Co<sub>2</sub>Cu<sub>5</sub>La<sub>5</sub> in C2/m; r²SCAN; energy above hull: 118 meV/atom; cohesive energy: 4.08 eV/atom; states at Fermi level: 0.83 per eV per atom; unenhanced Sommerfeld coefficient: 23.4 mJ/(mol K²); density: 6.97 g/cm³
CaGa<sub>2</sub>N<sub>2</sub>Sr in P4mm; r²SCAN; isochoric heat capacity (50 K): 34.8 J/(mol K); isochoric heat capacity (100 K): 77.4 J/(mol K); isochoric heat capacity (200 K): 115.2 J/(mol K); isochoric heat capacity (298 K): 130.2 J/(mol K); isochoric heat capacity (600 K): 144.0 J/(mol K); isochoric heat capacity (1000 K): 147.6 J/(mol K)
chromium gallium carbide MAX phase (Cr2GaC); PBEsol, quasi-harmonic to first order, at constant pressure, with the electrons' part, if any; heat capacity at constant pressure at 300 K by PBEsol: 82.0 J/(mol K)
SrCaN2 in C2/m; r2SCAN, harmonic, at constant volume; harmonic heat capacity at 298 K by r2SCAN: 84.8 J/(mol K)